At the DFT (r2SCAN) level, La2Rh2Al3 (#12) shows a real permittivity ε′ at 633 nm of -3.1 and an imaginary permittivity ε″ at 633 nm of 17.

At the r²SCAN+rVV10 level, BaAuBi2 (Cmcm) shows a real permittivity ε′ at 633 nm of 2.4 and an imaginary permittivity ε″ at 633 nm of 13.

At the DFT (r2SCAN) level, Pd4SnTe (#63) shows a real permittivity ε′ at 633 nm of -6.4 and an imaginary permittivity ε″ at 633 nm of 16.

According to DFT (r2SCAN), Er5Mg24 (#217) has a real permittivity ε′ at 633 nm of -19 and an imaginary permittivity ε″ at 633 nm of 17.

At the DFT (r2SCAN) level, Hf2ZrN (#52) shows a real permittivity ε′ at 633 nm of 1.8 and an imaginary permittivity ε″ at 633 nm of 19.

At the DFT (r2SCAN) level, La2Mg3Al (R-3m) shows a real permittivity ε′ at 633 nm of -10 and an imaginary permittivity ε″ at 633 nm of 20.

At the DFT (r2SCAN) level, Th6Mn23 (#225) shows a real permittivity ε′ at 633 nm of -5.2 and an imaginary permittivity ε″ at 633 nm of 24.

According to DFT (r2SCAN), La2Ni3GaSn4 (P-4m2) has a real permittivity ε′ at 633 nm of 1.6 and an imaginary permittivity ε″ at 633 nm of 16.

According to DFT (r2SCAN), V3Rh (Immm) has a real permittivity ε′ at 633 nm of -9.0 and an imaginary permittivity ε″ at 633 nm of 32.

At the DFT (r2SCAN) level, La3Ag4Au4 (Immm) shows a real permittivity ε′ at 633 nm of -7.3 and an imaginary permittivity ε″ at 633 nm of 10.

According to DFT (r2SCAN), LaCo2Ga9 (#191) has a real permittivity ε′ at 633 nm of 2.1 and an imaginary permittivity ε″ at 633 nm of 36.

At the DFT (r2SCAN) level, YbAl2Si2O8 (P-3c1) shows a real permittivity ε′ at 633 nm of 2.9 and an imaginary permittivity ε″ at 633 nm of 0.05.

At the DFT (r2SCAN) level, Mg5HfAu6 (#71) shows a real permittivity ε′ at 633 nm of -19 and an imaginary permittivity ε″ at 633 nm of 15.

According to DFT (r2SCAN), Ni2Cu2AuZn2 (#12) has a real permittivity ε′ at 633 nm of -5.1 and an imaginary permittivity ε″ at 633 nm of 18.

According to DFT (r2SCAN), Sc2IrPtIn4 (Amm2) has a real permittivity ε′ at 633 nm of 1.2 and an imaginary permittivity ε″ at 633 nm of 25.

At the DFT (r2SCAN) level, TaNiAl (Imma) shows a real permittivity ε′ at 633 nm of -2.1 and an imaginary permittivity ε″ at 633 nm of 22.